Calculated properties

HSE06+SOC gives electrons in MgCd$_2$S$_3$ (Imm2, #44) a highest power factor over relaxation time (300 K) of 1.9 ×10¹⁰ W/(m K² s), a highest power factor over relaxation time (600 K) of 5.2 ×10¹⁰ W/(m K² s) and a highest power factor over relaxation time (900 K) of 9.3 ×10¹⁰ W/(m K² s).
r2SCAN+SOC gives electrons in wurtzite BAs (P6$_3$mc, #186) a highest power factor over relaxation time (300 K) of 33 ×10¹⁰ W/(m K² s), a highest power factor over relaxation time (600 K) of 100 ×10¹⁰ W/(m K² s) and a highest power factor over relaxation time (900 K) of 190 ×10¹⁰ W/(m K² s).
HSE06+SOC predicts that electrons in Ge$_2$Se$_3$S (Cm, #8) has a highest power factor over relaxation time (300 K) of 2.9 ×10¹⁰ W/(m K² s), a highest power factor over relaxation time (600 K) of 11 ×10¹⁰ W/(m K² s) and a highest power factor over relaxation time (900 K) of 22 ×10¹⁰ W/(m K² s).
HSE06+SOC predicts that holes in h-BN (P63/mmc) has a highest power factor over relaxation time (300 K) of 36 ×10¹⁰ W/(m K² s), a highest power factor over relaxation time (600 K) of 73 ×10¹⁰ W/(m K² s) and a highest power factor over relaxation time (900 K) of 110 ×10¹⁰ W/(m K² s).
HSE06+SOC predicts that electrons in Ga$_4$Sb$_3$As (P$\bar{4}$3m, #215) has a highest power factor over relaxation time (with a coefficient of at least 100 microvolt per K, 600 K) of 4.4 ×10¹⁰ W/(m K² s) and a highest power factor over relaxation time (with a coefficient of at least 100 microvolt per K, 900 K) of 11 ×10¹⁰ W/(m K² s).
r2SCAN+SOC gives holes in Y$_4$Te$_2$SeS$_4$ (C2/m, #12) a highest power factor over relaxation time (300 K) of 9.4 ×10¹⁰ W/(m K² s), a highest power factor over relaxation time (600 K) of 12 ×10¹⁰ W/(m K² s) and a highest power factor over relaxation time (900 K) of 10 ×10¹⁰ W/(m K² s).
HSE06+SOC gives electrons in Mg$_2$Ga$_2$Se$_2$S$_3$ (P$\bar{3}$m1, #164) a highest power factor over relaxation time (300 K) of 7.0 ×10¹⁰ W/(m K² s), a highest power factor over relaxation time (600 K) of 22 ×10¹⁰ W/(m K² s) and a highest power factor over relaxation time (900 K) of 42 ×10¹⁰ W/(m K² s).
r2SCAN+SOC gives electrons in YAg$_3$Se$_3$ (R$\bar{3}$, #148) a highest power factor over relaxation time (300 K) of 1.6 ×10¹⁰ W/(m K² s), a highest power factor over relaxation time (600 K) of 4.5 ×10¹⁰ W/(m K² s) and a highest power factor over relaxation time (900 K) of 8.2 ×10¹⁰ W/(m K² s).
r2SCAN+SOC gives electrons in SmRh3C (Pm-3m) (remark: The undoped crystal's own electrons and holes change the coefficient by 10 μV/K or more up to 10²¹ per cm³ at 300 K, up to 10²¹ at 600 K and up to 10²¹ at 900 K, and the second set's often at heavier doping and lower temperature too. Those values hang on the overlap, and on giving electrons and holes the same relaxation time. r2SCAN can close a real gap. In the DFT code and without spin-orbit coupling, HSE06 gives these bands no gap) a highest power factor over relaxation time (300 K) of 0.90 ×10¹⁰ W/(m K² s), a highest power factor over relaxation time (600 K) of 3.5 ×10¹⁰ W/(m K² s) and a highest power factor over relaxation time (900 K) of 6.6 ×10¹⁰ W/(m K² s).
HSE06+SOC predicts that holes in SbAsTeSe$_2$ (R3m, #160) has a highest power factor over relaxation time (300 K) of 22 ×10¹⁰ W/(m K² s) and a highest power factor over relaxation time (600 K) of 51 ×10¹⁰ W/(m K² s).
r2SCAN+SOC gives holes in MoSeS (P$\bar{3}$m1, #164) (remark: The undoped crystal's own electrons and holes change the coefficient by 10 μV/K or more up to 10¹⁹ per cm³ at 900 K, and the second set's often at heavier doping and lower temperature too. Those values hang on the gap, and on giving electrons and holes the same relaxation time. r2SCAN usually makes a gap too narrow. HSE06 gives these bands a gap of 1.29 eV) a highest power factor over relaxation time (300 K) of 4.1 ×10¹⁰ W/(m K² s), a highest power factor over relaxation time (600 K) of 9.0 ×10¹⁰ W/(m K² s) and a highest power factor over relaxation time (900 K) of 14 ×10¹⁰ W/(m K² s).
r2SCAN+SOC gives holes in Ge$_2$TeSe (Pm, #6) (remark: The undoped crystal's own electrons and holes change the coefficient by 10 μV/K or more up to 10¹⁸ per cm³ at 300 K, up to 10¹⁹ at 600 K and up to 10²⁰ at 900 K, and the second set's often at heavier doping and lower temperature too. Those values hang on the gap, and on giving electrons and holes the same relaxation time. r2SCAN usually makes a gap too narrow. HSE06 gives these bands a gap of 0.11 eV) a highest power factor over relaxation time (with a coefficient of at least 100 microvolt per K, 300 K) of 13 ×10¹⁰ W/(m K² s).